Computed values

r²SCAN+U gives CdCrIO6 (space group No. 149) a net magnetic moment of 0.00 μB/formula unit.

r2SCAN predicts that LaPt3Ga4 (space group No. 123) has a net magnetic moment of 0.00 μB/formula unit.

r2SCAN predicts that Mg8TiHg6Zn (space group No. 25) has a net magnetic moment of 0.00 μB/formula unit.

HSE06 predicts that Fe3S (space group I-4) has a net magnetic moment of 8.38 μB/formula unit.